Simulation summary

Within PBEsol, SnMo3Ti3Ge (R3) (remark: without LO-TO splitting) is found to have an ω_max(Γ) of 273 1/cm. Experiment gives MgH2 (P42/mnm) a formation enthalpy of -75 kJ/mol, or -0.259 eV/atom (rutile). Within r2SCAN, rutile-type magnesium hydride is found to have a formation energy per atom of -0.27 eV per atom. Within r2SCAN, Ag4Zn5Al2 (P2/m) is found to have a reflectance at a wavelength of 450 nm of 76 %, a reflectance at a wavelength of 550 nm of 74 %, a reflectance at a wavelength of 633 nm of 73 % and a reflectance at a wavelength of 650 nm of 73 %. Ni9Y2Ca (R-3m) was studied in r2SCAN, where its unscreened plasma frequency equals 2.91 eV, its Fermi velocity vF (rms) equals 2.58 ×10⁵ m/s, its electrical resistivity times electron MFP equals 16.3 ×10⁻¹⁶ Ω m², its ωp,min equals 2.34 eV, its maximum plasma energy ħω_p equals 3.16 eV and its ρλ product along the best axis equals 14.5 ×10⁻¹⁶ Ω m². Within r2SCAN+U, MoYSr2O6 (P21/c) is found to have a number of electrons in occupied 4d states per Y atom of 1.3, a centroid of the occupied Y 4d PDOS (E_VBM = 0) of -4.01 eV, a number of electrons in occupied 4d states per Mo atom of 3.5, a centroid of the occupied Mo 4d PDOS (E_VBM = 0) of -4.97 eV, a number of electrons in occupied 2p states per O atom of 5.0 and a centroid of the occupied O 2p PDOS (E_VBM = 0) of -3.49 eV. Within r2SCAN, InPtSr (P-62m) is found to have a unit-cell edge length a of 7.616 Å, a lattice constant c of 4.377 Å, a ρ of 9.007 g/cm^3, an average nearest-neighbour interatomic distance of 2.979 Å and a shortest nearest-neighbor distance of 2.876 Å. Within HSE06, Ga2IrSc (Cmcm) (at 1.5 GPa) is found to have a volume per atom of 16.6 Å³ per atom. Ga5InP4As2 (P1) was studied in PBEsol, where its polycrystalline longitudinal elastic wave velocity vl equals 5.391 km/s, its aggregate shear-wave velocity VS equals 3.107 km/s and its ΘD (elastic) equals 368.0 K. LiNa5O6 (Cm) was studied in r2SCAN+D3(BJ) (remark: doubtful: it includes the strain energy of another functional's geometry), where its ΔH_mix relative to LiO (C2/m) and NaO (C2/m) equals 9.730 meV/atom. Within r2SCAN shifted to the HSE06 gap, NiHoSb (F-43m) is found to have a coefficient of direct absorption for 589 nm light of 46 per μm and an ideal solar cell efficiency for a 0.5 μm thick absorber with direct absorption only of 4.2 %. When LiOH·H2O (C2/m) is measured, the formation enthalpy is -188.77 kcal/mol for LiOH(H2O) (single crystal, 298 K). LiOH·H2O (C2/m) was studied in r2SCAN, where its formation energy per atom equals -1.36 eV per atom. Within HSE06, Cu3Lu3SeS5 (P31m) is found to have a volume per atom of 20.4 Å³ per atom. Within r2SCAN+rVV10, Y8Bi3Sb3 (C2) is found to have a D(EF) with spin-orbit interaction of 0.47 per eV per atom. CuNiLa (Pmma) was studied in r2SCAN, where its ħω_p (intraband, unscreened) equals 3.70 eV, its minimum Drude plasma frequency over polarization directions equals 3.08 eV, its lowest plasmon excitation energy equals 11.04 eV, its plasmonic figure of merit −ε′/ε″ at 633 nm equals 0.27, its solar absorptance of an opaque sample equals 40 % and its luminous transmittance T_lum for a 10 nm thin film equals 25 %. Within r2SCAN, AgTi4C3 (P63/mmc) is found to have a density of electronic states at εF of 0.44 per eV per atom. Within PBEsol, GaZnPdPt (P4mm) is found to have a lowest zone-center optical phonon frequency (negative if imaginary) of 68.77 1/cm. Within r2SCAN, the (001) facet of Cu4Hf3Si4 (Immm) (top layer a half-occupied layer of Hf, then 2 Cu and, on the other side, top layer a half-occupied layer of Hf, then HfSi2) is found to have a γ_avg of 1.95 J m-2 and a mean direction-averaged surface stress (tensile positive) of 1.0 N/m. Within r2SCAN+D3(BJ), ordered Cd0.5Zn0.5S (Amm2) is found to have a volume per atom of 19.4 Å³ per atom. Within r2SCAN, the (110) facet of RuV8 (I4/mmm) (top layer V2Ru, then 3 V) is found to have a work function Φ of 4.62 eV. C10H14N8O4S2 (P21/c) was studied in r2SCAN+rVV10, where its me* (5° from c*) equals 2.8 m₀, its electron effective mass at 5° from the a axis equals 5.8 m₀ and its conduction-band effective mass along b equals 7.5 m₀. Within r2SCAN, Al2GaV (I-4m2) is found to have a G of 107 GPa, a modulus of elasticity in tension of 253 GPa, a Poisson's ratio of 0.18, a ρ of 5.08 g/cm^3, a bulk modulus (K) of 133 GPa and a universal anisotropy factor AU of 0.17. Within HSE06, V2Mn3Si3O12 (P-1) is found to have a calculated Eg of 2.99 eV. Mn4ZnAgSe8 (F-43m) was studied in r2SCAN, where its calculated full band gap of the gapped spin channel equals 0.86 eV. KHC2O4 (P21/c) was studied in r2SCAN+rVV10, where its phonon free energy Fph(50 K) equals 130 meV/atom, its phonon free energy Fph(100 K) equals 127 meV/atom, its phonon free energy Fph(200 K) equals 117 meV/atom, its phonon free energy Fph(298 K) equals 101 meV/atom, its phonon free energy Fph(600 K) equals 26 meV/atom and its phonon free energy Fph(1000 K) equals -120 meV/atom. Within PBEsol, the (100) facet of Co2Ti2Y (I4/mmm) (film thickness 4.1 Å) is found to have a work function Φ of 3.23 eV. Within r2SCAN, Ti2NbC (C2/m) is found to have a G of 55 GPa and a modulus of elasticity in tension of 148 GPa. Within r2SCAN, AgY2LiSe4 (P2/m) is found to have an energy above the convex hull of 22 meV/atom, a cohesive energy of 4.53 eV per atom and a ρ of 5.31 g/cm^3. Within r2SCAN+rVV10, C4H6CuN6S2 (P21/c) is found to have a number of electrons in occupied 1s states per H atom of 0.6, a centroid of the occupied H 1s PDOS (E_VBM = 0) of -8.05 eV, a number of electrons in occupied 3p states per S atom of 4.4 and a centroid of the occupied S 3p PDOS (E_VBM = 0) of -2.78 eV. RbAuAl2Te4 (C2/c) (temperature: 300) was studied in self-consistent phonons (a learned potential corrected by r2SCAN, on DFT's structure as the potential relaxed it when warm), where its static frequency of the softest supercell mode at 300 K from SCPH with an r2SCAN-corrected MLIP equals 10 1/cm, its static ω of the softest cell-doubling phonon (T = 300 K, SCPH, r²SCAN-corrected ML potential) equals 12 1/cm, its static ω(Γ) of the lowest optical branch at T = 300 K (SCPH, ML potential corrected to r2SCAN) equals 10 1/cm, its anharmonicity score σ^A with quantum zero-point fluctuations at 300 K from SCPH using an r2SCAN-corrected machine-learned potential equals 0.25, its volume at 300 K from SCPH with an r2SCAN-corrected machine-learned potential equals 39.10 Å³ per atom and its SCPH phonon free energy at 300 K using a machine-learned potential corrected to r2SCAN equals -57.8 meV/atom. ErRbO2 (R-3m) (calculated at 300 K) was studied in r2SCAN, where its upper cut-off frequency enclosing 50% of the integrated spectral thermal conductivity κ(ω) for 100 nm grains equals 94 1/cm and its upper cut-off frequency enclosing 90% of the integrated spectral thermal conductivity κ(ω) for 100 nm grains equals 172 1/cm. Within r2SCAN, lead zirconium oxide (Cm) is found to have a me* (DOS) of 0.39 m₀, a Nc at 300 K of 6.2e+18 per cm³, an energy separation between the two lowest conduction bands of 0.41 eV, an effective mass of a hole (m*h) of 0.77 m₀, a DOS effective mass m*_DOS (holes) of 0.85 m₀ and a valence-band effective DOS at 300 K of 2e+19 per cm³. strontium hafnium selenide (P-1) was studied in PBEsol, where its polycrystalline shear modulus in the Voigt-Reuss-Hill approximation equals 17.38 GPa, its E_VRH equals 44.68 GPa, its Poisson's ratio νH in the Hill approximation equals 0.285, its polycrystalline longitudinal elastic wave velocity vl equals 3.049 km/s and its aggregate shear-wave velocity VS equals 1.671 km/s.